{"compound": "rhombohedral ScRhZnCd₃ intermetallic", "space_group": "R3m", "method": "DFT-HSE06", "cell volume (hexagonal axes, 18 atoms) [Å³]": 328.6}
{"compound": "Ti3Bi", "space_group": "P63/mmc", "method": "DFT-PBE", "cell volume (8 atoms) [Å³]": 150.7}
{"compound": "Li2Mn3SbO8", "space_group": "C2/m", "method": "r2SCAN+U", "cell volume [Å³]": 307.2, "number of formula units Z": 2}
{"compound": "tetragonal nickel aluminum telluride Ni₆AlTe₂", "space_group": "I4mm", "method": "DFT-r2SCAN", "cell volume (Z = 2) [Å³]": 257.9}